Computed values

Compound & Space group & Method & Result \\
\hline
MgCNi3 & Pm-3m & SevenNet-l3i5 (machine-learned potential) & unit cell volume 55.40 Å³; number of formula units Z 1 \\
orthorhombic BaGdLiS$_3$ & Cmcm & DFT-r2SCAN & unit cell volume 579.4 Å³; number of atoms in the cell 24; volume per atom 24.14 Å³ \\
Hf3FeAl2C & Fd-3m & DFT-PBE & volume of the conventional unit cell 1729 Å³; number of formula units Z 16 \\
Cr3SnC & Cmcm & DFT-r2SCAN & unit cell volume (Z = 4) 277.8 Å³ \\
tetragonal AgZr$_2$ & I4/mmm & DFT-PBEsol & cell volume V 123.0 Å³; number of formula units Z 2 \\
monoclinic In$_2$Li$_2$S$_3$Se & C2 & DFT-r2SCAN & unit cell volume (16 atoms) 378.5 Å³ \\
monoclinic CaO$_6$PbSnSr & Pc & DFT-PBEsol & unit cell volume 269.9 Å³; number of atoms in the cell 20 \\
cubic AsPtSb & P2$_1$3 & r2SCAN+rVV10 & cell volume V 242.6 Å³; number of atoms in the cell 12 \\
wurtzite MgSe & P6$_3$mc & PBE+D3(BJ) & conventional cell volume (4 atoms) 103.3 Å³ \\
cubic Cl$_6$Cs$_2$IrTl & Fm-3m & vdW-DF-cx & volume of the conventional unit cell 1166 Å³; number of formula units Z 4 \\
monoclinic Ca$_2$Hf$_3$O$_8$ & C2/m & DFT-r2SCAN & unit cell volume (Z = 2) 366.1 Å³ \\
orthorhombic CaGe$_2$Rh$_3$ & Imma & DFT-r2SCAN & unit cell volume (Z = 4) 406.3 Å³ \\